Computed values

Calculations on RaSr2Bi2 (P-3m1) with r²SCAN+rVV10 yield a nearest-neighbour bond length d(Sr–Bi) of 3.34 angstrom and a nearest-neighbour bond length d(Ra–Bi) of 3.81 angstrom.
With r²SCAN, we obtain for YPd$_{7}$P$_{2}$ (I4/mmm) a nearest-neighbour bond length d(Pd–P) of 2.40 angstrom and a nearest-neighbour bond length d(Y–Pd) of 2.84 angstrom.
Calculations on Ti$_{5}$Si$_{2}$As (I4/mcm) with r²SCAN yield a first-neighbor distance r(Si–Si) of 2.42 angstrom, a nearest-neighbour bond length d(Ti–Si) of 2.54 angstrom and a nearest-neighbour bond length d(Ti–As) of 2.70 angstrom.
Calculations on Ag$_{2}$WS$_{4}$ (I$\bar{4}$2m) with r²SCAN+rVV10 yield a nearest-neighbour bond length d(W–S) of 2.24 angstrom and a nearest-neighbour bond length d(Ag–S) of 2.52 angstrom.
With r²SCAN, we obtain for Ca$_{2}$In$_{6}$Sn (P$\bar{3}$m1) a nearest-neighbour bond length d(In–Sn) of 2.99 angstrom and a nearest-neighbour bond length d(Ca–In) of 3.50 angstrom.
Calculations on SrMn2Si2 (I4/mmm) with r²SCAN yield a first-neighbor distance r(Si–Si) of 2.52 angstrom, a nearest-neighbour bond length d(Mn–Si) of 2.53 angstrom and a nearest-neighbour bond length d(Sr–Si) of 3.26 angstrom.
With r²SCAN, we obtain for Sr$_{2}$Ag$_{4}$GaAl$_{3}$ (P$\bar{4}$m2) a nearest-neighbour bond length d(Ag–Al) of 2.62 angstrom, a nearest-neighbour bond length d(Ag–Ga) of 2.68 angstrom and a nearest-neighbour bond length d(Sr–Ag) of 3.42 angstrom.
Calculations on HfZr2Au (P4mm) with r²SCAN yield a nearest-neighbour bond length d(Hf–Au) of 2.92 angstrom, a nearest-neighbour bond length d(Zr–Au) of 3.03 angstrom and a nearest-neighbour bond length d(Hf–Zr) of 3.12 angstrom.
Calculations on CaIrAl (Pbcm) with r²SCAN yield a nearest-neighbour bond length d(Ir–Al) of 2.46 angstrom and a nearest-neighbour bond length d(Ca–Ir) of 2.99 angstrom.
With r²SCAN+U, we obtain for quadruple perovskite LuCu$_{3}$Fe$_{4}$O$_{12}$ a nearest-neighbour bond length d(Cu–O) of 1.86 angstrom, a nearest-neighbour bond length d(Fe–O) of 1.99 angstrom and a nearest-neighbour bond length d(Lu–O) of 2.56 angstrom.
Calculations on LuNiO3 (P21/c) with r²SCAN+U yield a nearest-neighbour bond length d(Ni–O) of 1.89 angstrom and a nearest-neighbour bond length d(Lu–O) of 2.18 angstrom.
With r²SCAN, we obtain for Ti$_{3}$NbC$_{2}$ (R$\bar{3}$m) a nearest-neighbour bond length d(Ti–C) of 2.11 angstrom and a nearest-neighbour bond length d(Nb–C) of 2.14 angstrom.
With r²SCAN+U, we obtain for 6H-Ba$_{3}$FeIr$_{2}$O$_{9}$ a nearest-neighbour bond length d(Ir–O) of 1.97 angstrom, a nearest-neighbour bond length d(Fe–O) of 2.02 angstrom and a nearest-neighbour bond length d(Ba–O) of 2.87 angstrom.
Calculations on Pd$_{7}$Ag (Fm$\bar{3}$m) with r²SCAN yield a nearest-neighbour bond length d(Pd–Ag) of 2.78 angstrom and a first-neighbor distance r(Pd–Pd) of 2.78 angstrom.
Calculations on BaCaZn$_{2}$In$_{2}$ (P$\bar{3}$m1) with r²SCAN yield a nearest-neighbour bond length d(Zn–In) of 2.78 angstrom, a nearest-neighbour bond length d(Ca–Zn) of 3.18 angstrom and a nearest-neighbour bond length d(Ba–In) of 3.71 angstrom.
Calculations on Ac$_{3}$Mg$_{2}$TcO$_{9}$ (P$\bar{3}$m1) with r²SCAN yield a nearest-neighbour bond length d(Tc–O) of 1.95 angstrom, a nearest-neighbour bond length d(Mg–O) of 2.00 angstrom and a nearest-neighbour bond length d(Ac–O) of 2.64 angstrom.